Calculations on Ni2MnFe (Pmma) (2 + 2 superlattice) with r2SCAN-L (remark: not the ground state; doubtful: it includes the strain energy of another functional's geometry) yield a formation energy of 0.01 eV per atom.

Calculations on a Ni₃Si contact on BeTe(110) with r2SCAN with HSE06 band edges (remark: this method failed its lab check) yield an electron barrier of 1.54 eV and a hole barrier of 0.86 eV.

Calculations on tetragonal Mn₂Zr₂CSn₂ (I4/mmm, no. 139) (with the lattice vectors of Mn₂Zr₂CGe₂) with PBEsol+DMFT yield a largest lasting moment of a d shell in the paramagnet of 0.951 μB, a largest instantaneous moment of a d shell of 2.077 μB and a mass enhancement of the quasiparticles of 2.290.

With r2SCAN, we obtain for cubic AgPd₂S₄ (Fd3̄m, no. 227) a states at the Fermi level of 0.69 per eV per atom.

With PET-OMat-S (machine-learned potential), we obtain for tetragonal RbKCa₂Sb₂ (P4mm, no. 99) a lowest optical phonon at the zone centre (negative if imaginary) of 46.48 cm⁻¹.

Calculations on monoclinic Cu₃TiBr₂F₆ (C2/m, no. 12) with r2SCAN+U yield a formation energy of -2.04 eV per atom.

With HSE06+D3(BJ), we obtain for tetragonal TaNbTe (P4mm, no. 99) a volume of 19.7 Å³ per atom.

Calculations on brannerite-type ZnV₂O₆ with r2SCAN yield an electron Frohlich coupling of 3.46, an electron polaron binding of 222 meV, an electron polaron mass of 6.1 m_e, a hole Frohlich coupling of 2.61, a hole polaron binding of 173 meV and a hole polaron mass of 2.7 m_e.

Calculations on a neutral Co interstitial in Co9Se8 (I4/mmm) (34-atom cell, Co-rich) with PET-OMat-S (machine-learned potential) yield a formation energy of 1.17 eV.

With r2SCAN, we obtain for ScCd7 (Cmcm) an electrons per atom (filled shells, Sc 3d) of 2.4, a band centre from the Fermi level (filled shells, Sc 3d) of -1.27 eV, an electrons per atom (filled shells, Cd 4d) of 10 and a band centre from the Fermi level (filled shells, Cd 4d) of -9.27 eV.

Calculations on trigonal MgPb₃Sn₂Se₆ (P3m1, no. 156) ([112̄0], [11̄00] shear strain component = +1.8%) with r2SCAN (remark: without LO-TO splitting) yield a highest zone-center phonon of 236 cm⁻¹.

With r2SCAN, we obtain for rhombohedral ScAm₆O₁₂ (R3̄, no. 148) a shear modulus of 63.9 GPa, a Young's modulus of 169 GPa, a Poisson ratio of 0.32, a density of 10.4 g/cm³, a hydrostatic bulk modulus of 159 GPa and a universal anisotropy index of 0.07.